First-principles data

r2SCAN+rVV10 run on C17H17ClN2O in P-1, no. 2 finished: nitrogen 2p occupation number per atom = 3.6, DOS-weighted average of E − E_VBM over occupied N 2p states = -5.48 eV, chlorine 3p occupation number per atom = 5.1, DOS-weighted average of E − E_VBM over occupied Cl 3p states = -3.77 eV
r2SCAN+rVV10 run on PuPbK2Se4 in P2/m, no. 10 finished: potassium 3p occupation number per atom = 6.0, DOS-weighted average of E − E_VBM over occupied K 3p states = -13.61 eV, lead 6s occupation number per atom = 1.9, DOS-weighted average of E − E_VBM over occupied Pb 6s states = -6.68 eV, lead 6p occupation number per atom = 1.6, plutonium 6d occupation number per atom = 2.3
DFT (r2SCAN) run on Ga2RhCr in Fm-3m, no. 225 finished: gallium 4p occupation number per atom = 2.2, normalized first moment of the occupied Ga 4p projected density of states about E_F = -4.51 eV
r2SCAN+rVV10 run on In2Rb3Sb3 in Cmcm, no. 63 finished: rubidium 4p occupation number per atom = 6.0, DOS-weighted average of E − E_VBM over occupied Rb 4p states = -12.33 eV, indium 5s occupation number per atom = 1.2, DOS-weighted average of E − E_VBM over occupied In 5s states = -5.85 eV, indium 5p occupation number per atom = 1.9, antimony 5s occupation number per atom = 1.6
DFT (r2SCAN) run on In2Pt9Rh in P4/mmm, no. 123 finished: rhodium 4d occupation number per atom = 8.1, normalized first moment of the occupied Rh 4d projected density of states about E_F = -2.80 eV, platinum 5d occupation number per atom = 9.0, normalized first moment of the occupied Pt 5d projected density of states about E_F = -3.34 eV, indium 5s occupation number per atom = 1.1, normalized first moment of the occupied In 5s projected density of states about E_F = -6.87 eV
DFT (r2SCAN) run on NbHfLaO6 in P-31c, no. 163 finished: lanthanum 5d occupation number per atom = 1.0, DOS-weighted average of E − E_VBM over occupied La 5d states = -2.46 eV, lanthanum 4f occupation number per atom = 0.2, DOS-weighted average of E − E_VBM over occupied La 4f states = -1.39 eV, hafnium 5d occupation number per atom = 1.7, DOS-weighted average of E − E_VBM over occupied Hf 5d states = -2.80 eV
DFT (r2SCAN) run on PdNiCo14 in Amm2, no. 38 finished: cobalt 3d occupation number per atom = 7.8, normalized first moment of the occupied Co 3d projected density of states about E_F = -2.73 eV, nickel 3d occupation number per atom = 8.8, normalized first moment of the occupied Ni 3d projected density of states about E_F = -2.37 eV, palladium 4d occupation number per atom = 9.3, normalized first moment of the occupied Pd 4d projected density of states about E_F = -4.22 eV
DFT (r2SCAN) run on In2CuY in I4/mmm, no. 139 finished: indium 5p occupation number per atom = 2.1, normalized first moment of the occupied In 5p projected density of states about E_F = -2.84 eV
r2SCAN+rVV10 run on Pt3Ba8S in R-3m, no. 166 finished: barium 5p occupation number per atom = 6.0, normalized first moment of the occupied Ba 5p projected density of states about E_F = -14.31 eV, platinum 5d occupation number per atom = 9.5, normalized first moment of the occupied Pt 5d projected density of states about E_F = -3.08 eV, sulfur 3p occupation number per atom = 5.5, normalized first moment of the occupied S 3p projected density of states about E_F = -3.76 eV
DFT (r2SCAN) run on Ca2ZnGa3 in Cm finished: zinc 3d occupation number per atom = 10, normalized first moment of the occupied Zn 3d projected density of states about E_F = -7.42 eV, gallium 4s occupation number per atom = 1.3, normalized first moment of the occupied Ga 4s projected density of states about E_F = -6.46 eV, gallium 4p occupation number per atom = 2.8, normalized first moment of the occupied Ga 4p projected density of states about E_F = -2.51 eV
DFT (r2SCAN) run on CuSF in P-1, no. 2 finished: copper 3d occupation number per atom = 9.4, normalized first moment of the occupied Cu 3d projected density of states about E_F = -2.39 eV, sulfur 3p occupation number per atom = 4.1, normalized first moment of the occupied S 3p projected density of states about E_F = -4.47 eV, fluorine 2p occupation number per atom = 5.7, normalized first moment of the occupied F 2p projected density of states about E_F = -4.66 eV
DFT (r2SCAN) run on CdThP2O8 in P-1, no. 2 finished: phosphorus 3p occupation number per atom = 1.0, DOS-weighted average of E − E_VBM over occupied P 3p states = -4.97 eV, oxygen 2p occupation number per atom = 5.0, DOS-weighted average of E − E_VBM over occupied O 2p states = -2.71 eV
DFT (r2SCAN) run on Mn8Mo3Hf in P3m1, no. 156 finished: hafnium 5d occupation number per atom = 3.2, normalized first moment of the occupied Hf 5d projected density of states about E_F = -2.25 eV, molybdenum 4d occupation number per atom = 5.4, normalized first moment of the occupied Mo 4d projected density of states about E_F = -2.06 eV, manganese 3d occupation number per atom = 5.7, normalized first moment of the occupied Mn 3d projected density of states about E_F = -2.90 eV
r2SCAN+rVV10 run on C24H10Br2F8N4 in P-1 finished: carbon 2p occupation number per atom = 2.6, DOS-weighted average of E − E_VBM over occupied C 2p states = -5.31 eV, hydrogen 1s occupation number per atom = 0.7, DOS-weighted average of E − E_VBM over occupied H 1s states = -5.81 eV, nitrogen 2p occupation number per atom = 3.4, DOS-weighted average of E − E_VBM over occupied N 2p states = -3.84 eV
DFT (r2SCAN) run on LaY3Cu2 in P4/mmm finished: lanthanum 5d occupation number per atom = 2.5, normalized first moment of the occupied La 5d projected density of states about E_F = -0.89 eV, lanthanum 4f occupation number per atom = 0.1, normalized first moment of the occupied La 4f projected density of states about E_F = -0.49 eV, yttrium 4d occupation number per atom = 2.1, normalized first moment of the occupied Y 4d projected density of states about E_F = -1.65 eV
DFT (r2SCAN) run on CaAl2Sn2 in P-3m1 finished: aluminum 3p occupation number per atom = 1.9, normalized first moment of the occupied Al 3p projected density of states about E_F = -4.16 eV, tin 5s occupation number per atom = 1.4, normalized first moment of the occupied Sn 5s projected density of states about E_F = -7.76 eV, tin 5p occupation number per atom = 3.4, normalized first moment of the occupied Sn 5p projected density of states about E_F = -2.73 eV
DFT (r2SCAN) run on CsHIF7 in P-1, no. 2 finished: cesium 5p occupation number per atom = 6.0, DOS-weighted average of E − E_VBM over occupied Cs 5p states = -4.54 eV, hydrogen 1s occupation number per atom = 0.3, DOS-weighted average of E − E_VBM over occupied H 1s states = -5.49 eV, iodine 5p occupation number per atom = 1.8, DOS-weighted average of E − E_VBM over occupied I 5p states = -6.10 eV
r2SCAN+rVV10 run on Ba2SrAs4 in Fdd2 finished: barium 5p occupation number per atom = 6.0, DOS-weighted average of E − E_VBM over occupied Ba 5p states = -13.06 eV, arsenic 4s occupation number per atom = 1.8, DOS-weighted average of E − E_VBM over occupied As 4s states = -9.91 eV, arsenic 4p occupation number per atom = 4.2, DOS-weighted average of E − E_VBM over occupied As 4p states = -1.94 eV
DFT (r2SCAN) run on ZrHf2ScAs4 in P2/m, no. 10 finished: scandium 3d occupation number per atom = 1.9, normalized first moment of the occupied Sc 3d projected density of states about E_F = -3.22 eV, hafnium 5d occupation number per atom = 3.0, zirconium 4d occupation number per atom = 3.1, normalized first moment of the occupied Zr 4d projected density of states about E_F = -3.39 eV, arsenic 4s occupation number per atom = 1.5
r2SCAN+rVV10 run on Sn3Se4 in C2/m, no. 12 finished: tin 5s occupation number per atom = 1.7, normalized first moment of the occupied Sn 5s projected density of states about E_F = -6.42 eV, tin 5p occupation number per atom = 1.9, selenium 4p occupation number per atom = 4.4, normalized first moment of the occupied Se 4p projected density of states about E_F = -3.14 eV
r2SCAN+U run on CeCr3B4O12 in R32, no. 155 finished: cerium 5d occupation number per atom = 1.1, DOS-weighted average of E − E_VBM over occupied Ce 5d states = -5.47 eV, cerium 4f occupation number per atom = 1.2, DOS-weighted average of E − E_VBM over occupied Ce 4f states = -0.29 eV, chromium 3d occupation number per atom = 4.0, DOS-weighted average of E − E_VBM over occupied Cr 3d states = -3.72 eV
DFT (r2SCAN) run on Ir2RhW in Amm2, no. 38 finished: tungsten 5d occupation number per atom = 4.8, normalized first moment of the occupied W 5d projected density of states about E_F = -3.91 eV, rhodium 4d occupation number per atom = 8.2, normalized first moment of the occupied Rh 4d projected density of states about E_F = -3.65 eV, iridium 5d occupation number per atom = 7.8, normalized first moment of the occupied Ir 5d projected density of states about E_F = -4.11 eV
DFT (r2SCAN) run on Nb2V3Rh in P63/mmc finished: niobium 4d occupation number per atom = 4.2, normalized first moment of the occupied Nb 4d projected density of states about E_F = -1.99 eV, vanadium 3d occupation number per atom = 3.9, normalized first moment of the occupied V 3d projected density of states about E_F = -1.66 eV, rhodium 4d occupation number per atom = 8.1, normalized first moment of the occupied Rh 4d projected density of states about E_F = -3.63 eV
DFT (r2SCAN) run on In5Ti2Zr in I4/mmm, no. 139 finished: zirconium 4d occupation number per atom = 3.3, normalized first moment of the occupied Zr 4d projected density of states about E_F = -1.95 eV, titanium 3d occupation number per atom = 3.0, normalized first moment of the occupied Ti 3d projected density of states about E_F = -1.26 eV, indium 5s occupation number per atom = 1.1, normalized first moment of the occupied In 5s projected density of states about E_F = -6.07 eV